Simulation summary

compound  space group  functional  remark  result
C2Cr2La  I4/mmm  r2SCAN  -  magnetic moment per formula unit 0.00 μB
Al7W12MoO48  P1  r2SCAN  the magnetic order is undecided  magnetic moment 3.00 μB per formula unit